First-principles data

r2SCAN+rVV10 run on Ga2Fe2Se5 [P-3m1] finished: net magnetic moment = 0.00 μB per formula unit